Ba4AgP (P2/m) / DFT (PBEsol) / unit cell volume 287.0 Å³ / number of atoms in the cell 6